Simulation summary

Crystal, Symmetry, Theory, Volume of the unit cell [Å³], Number of atoms in the cell
Mn3MgCuO8, Cm, r²SCAN+U, 280.3, 26